Computed values

r²SCAN+rVV10 predicts that monoclinic intermetallic GaBi [C2/m] has a unit cell volume of 210.8 Å³ and a number of atoms in the cell of 8.